When YCoAl in Pnma is calculated with DFT-r2SCAN, the elastic constant (C11) is 146 GPa, the elastic constant (C12) is 60.7 GPa, the elastic constant (C13) is 43.5 GPa, the elastic constant (C22) is 120 GPa, the elastic constant (C23) is 66.7 GPa and the elastic constant (C33) is 134 GPa.
We ran DFT-r2SCAN on Ba3In2Ge2 in Immm and found that its elastic constant (C11) is 80.1 GPa, its elastic constant (C12) is 14.7 GPa, its elastic constant (C13) is 17.9 GPa, its elastic constant (C22) is 56.8 GPa, its elastic constant (C23) is 21.2 GPa and its elastic constant (C33) is 66.9 GPa.
We ran r2SCAN+rVV10 on C10H10Ag3N3O12S2 in Pc and found that its elastic constant (C11) is 29.5 GPa, its elastic constant (C12) is 20.6 GPa, its elastic constant (C13) is 21.9 GPa, its elastic constant (C22) is 36.1 GPa, its elastic constant (C23) is 29.0 GPa and its elastic constant (C33) is 76.9 GPa.
When C20H24N2 in P-1 is calculated with r2SCAN+rVV10, the elastic constant (C11) is 14.8 GPa, the elastic constant (C12) is 6.2 GPa, the elastic constant (C13) is 4.7 GPa, the elastic constant (C22) is 24.1 GPa, the elastic constant (C23) is 7.5 GPa and the elastic constant (C33) is 25.6 GPa.
When VRuIr2 in P4/mmm is calculated with DFT-r2SCAN, the elastic constant (C11) is 496 GPa, the elastic constant (C12) is 261 GPa, the elastic constant (C13) is 247 GPa, the elastic constant (C33) is 504 GPa, the elastic constant (C44) is 265 GPa and the elastic constant (C66) is 278 GPa.
When La3Au4In2 in C2/m is calculated with DFT-r2SCAN, the elastic constant (C44) is 22.4 GPa, the elastic constant (C55) is 30.3 GPa, the elastic constant (C66) is 24.6 GPa, the elastic constant (C15) is -13.9 GPa, the elastic constant (C25) is -14.4 GPa and the elastic constant (C35) is -10.4 GPa.
When Ti3Ni2Rh2 in C2/m is calculated with DFT-r2SCAN, the elastic constant (C46) is -17.0 GPa.
We ran DFT-r2SCAN on Ba4In3 in R-3 and found that its elastic constant (C15) is 3.0 GPa.
We ran DFT-r2SCAN on δ-Y2S3 in P21/m and found that its elastic constant (C44) is 39.4 GPa, its elastic constant (C55) is 35.1 GPa, its elastic constant (C66) is 24.6 GPa, its elastic constant (C15) is -0.2 GPa, its elastic constant (C25) is -0.7 GPa and its elastic constant (C35) is 1.3 GPa.
When TbRu2CP in Cmcm is calculated with DFT-r2SCAN, the elastic constant (C44) is 65.5 GPa, the elastic constant (C55) is 103 GPa and the elastic constant (C66) is 80.8 GPa.
When GaWMoO6 in Pc is calculated with r2SCAN+U, the elastic constant (C11) is 314 GPa, the elastic constant (C12) is 210 GPa, the elastic constant (C13) is 182 GPa, the elastic constant (C22) is 311 GPa, the elastic constant (C23) is 181 GPa and the elastic constant (C33) is 403 GPa.
When Cd2Si2AsP3 in C2 is calculated with DFT-r2SCAN, the elastic constant (C11) is 130 GPa, the elastic constant (C12) is 61.7 GPa, the elastic constant (C13) is 42.1 GPa, the elastic constant (C22) is 120 GPa, the elastic constant (C23) is 57.9 GPa and the elastic constant (C33) is 138 GPa.